DFT results

We ran LDA on cubic CdTe (+3% biaxial strain parallel to (001), zero out-of-plane strain) and found that its ΔE vs. the undeformed cell is 16.27 meV/atom and its average in-plane stress (σ_xx + σ_yy)/2 (tensile > 0) is 2.626 GPa.
We ran rigid-ion Morse (force field) on MgZnO2 (space group R3m) (+0.75% uniaxial strain along [11-20]) and found that its ΔE vs. the undeformed cell is 0.179 meV/atom and its σ (uniaxial, tension positive) is 0.639 GPa.
We ran MACE-MPA-0 (machine-learned potential) on HAlO2 (space group Pmn21, no. 31) (+3% biaxial strain parallel to (001), zero out-of-plane strain) and found that its ΔE vs. the undeformed cell is 15.30 meV/atom and its average in-plane stress (σ_xx + σ_yy)/2 (tensile > 0) is 10.50 GPa.
We ran LDA on marcasite FeS2 (under uniaxial strain of +3% in the [001] direction) and found that its ΔE vs. the undeformed cell is 10.71 meV/atom and its σ (uniaxial, tension positive) is 8.870 GPa.